Calculated properties

C4 Sc1 Ta5 (C2/m, monoclinic)
functional: r2SCAN
volume-normalised absorption cross-section of a small spherical particle in water over 400–700 nm: 14 μm²/μm³
volume-normalised absorption cross-section of a small spherical particle in water over 700–1350 nm: 4.7 μm²/μm³

Y8SiTe3Se3 (R-3m)
functional: r2SCAN+rVV10
electron occupation of the 4d subshell per yttrium atom: 2.2
centre of gravity of the occupied Y 4d states with respect to the Fermi energy: -2.97 eV
electron occupation of the 3p subshell per silicon atom: 3.2
centre of gravity of the occupied Si 3p states with respect to the Fermi energy: -2.16 eV
electron occupation of the 5s subshell per tellurium atom: 1.6
centre of gravity of the occupied Te 5s states with respect to the Fermi energy: -12.66 eV